Computed values

crystal & symmetry & theory & result \\
\hline
Rh$_{2}$CdPb$_{3}$ & Fmmm, #69 & PBEsol & unit cell volume 549.6 Å³; number of atoms in the cell 24 \\
Mg$_{2}$Ru$_{2}$BeB & F222, #22 & r2SCAN & cell volume 660.5 Å³; number of formula units Z 8; volume per atom 13.76 Å³ \\
In$_{2}$Al$_{2}$NAs$_{3}$ & P3m1, #156 & MACE-MPA-0 (machine-learned potential) & cell volume 183.2 Å³; number of atoms in the cell 8 \\
Sr$_{4}$Cl$_{3}$FAt$_{4}$ & I$\bar{4}$2m, #121 & r2SCAN+D3(BJ) & volume of the conventional unit cell (24 atoms) 757.7 Å³ \\
Fe$_{3}$Co$_{2}$Pd$_{7}$ & P$\bar{4}$m2, #115 & PBEsol & unit cell volume (Z = 1) 159.4 Å³ \\
ScNb$_{2}$B$_{4}$ & Immm, #71 & r2SCAN & cell volume (14 atoms) 150.4 Å³; volume per atom 10.74 Å³ \\
USAs & P4/nmm, #129 & mBEEF & volume of the unit cell (6 atoms) 124.1 Å³ \\
WNb$_{2}$Pt & Amm2, #38 & BEEF-vdW & unit cell volume (Z = 4) 272.0 Å³; volume per atom 17.00 Å³ \\
Lu$_{2}$O$_{2}$(SO$_{4}$) & C2/c, #15 & r2SCAN & volume of the conventional unit cell (36 atoms) 403.6 Å³; volume per atom 11.21 Å³ \\
SbTeSe4 & P2/m & r2SCAN+rVV10 & conventional cell volume 162.1 Å³; number of atoms in the cell 6 \\
Ga$_{4}$AlBN$_{2}$As$_{4}$ & Cm, #8 & HSEsol & unit cell volume 404.4 Å³; number of formula units Z 2 \\
C$_{6}$H$_{11}$BrN$_{2}$O & P$\bar{1}$, #2 & r2SCAN+rVV10 & cell volume (Z = 2) 397.7 Å³; volume per atom 9.470 Å³ \\
K2NaAsBr2Cl4 & I4/mmm & PET-MAD-S 1.6 (machine-learned potential) & unit cell volume 582.5 Å³; number of formula units Z 2 \\
AuCl & Ibam, #72 & r2SCAN & unit cell volume 850.6 Å³; number of atoms in the cell 32 \\
In$_{4}$AlN$_{4}$As & Imm2, #44 & rev-vdW-DF2 & unit cell volume (20 atoms) 339.6 Å³ \\
BeZnSe$_{2}$ & P3m1, #156 & PBEsol & volume of the unit cell 78.56 Å³; number of atoms in the cell 4 \\